Computed values

compound; symmetry; method; result
Hf1 La2 Se5; Pnma, No. 62; DFT-r2SCAN; "average La vibrational frequency ωav 104 cm⁻¹; average Hf vibrational frequency ωav 110 cm⁻¹; average Se vibrational frequency ωav 142 cm⁻¹"
La2NiTiO6; P21/c; r2SCAN+U; "average La vibrational frequency ωav 127 cm⁻¹; average Ni vibrational frequency ωav 228 cm⁻¹; average Ti vibrational frequency ωav 323 cm⁻¹; average O vibrational frequency ωav 394 cm⁻¹"
Cu1 Ga1 Se1 Te1; Cc, No. 9; r2SCAN+rVV10; "average Cu vibrational frequency ωav 127 cm⁻¹; average Ga vibrational frequency ωav 168 cm⁻¹; average Te vibrational frequency ωav 124 cm⁻¹; average Se vibrational frequency ωav 161 cm⁻¹"
O4 Pd1 S1; C2/c, No. 15; DFT-r2SCAN; "average Pd vibrational frequency ωav 184 cm⁻¹; average S vibrational frequency ωav 663 cm⁻¹; average O vibrational frequency ωav 528 cm⁻¹"
F3 Nb1 O1; Aem2, No. 39; r2SCAN+rVV10; "average Nb vibrational frequency ωav 271 cm⁻¹; average O vibrational frequency ωav 440 cm⁻¹; average F vibrational frequency ωav 305 cm⁻¹"
Co3TeO8; P63mc; r2SCAN+U; "average Co vibrational frequency ωav 345 cm⁻¹; average Te vibrational frequency ωav 246 cm⁻¹; average O vibrational frequency ωav 512 cm⁻¹"
barite-type CsClO₄; -; DFT-r2SCAN; "average Cs vibrational frequency ωav 56 cm⁻¹; average Cl vibrational frequency ωav 643 cm⁻¹; average O vibrational frequency ωav 468 cm⁻¹"
Ag1 O8 Ru1 S2; C2/m, No. 12; DFT-r2SCAN; "average Ag vibrational frequency ωav 71 cm⁻¹; average Ru vibrational frequency ωav 239 cm⁻¹; average S vibrational frequency ωav 666 cm⁻¹; average O vibrational frequency ωav 510 cm⁻¹"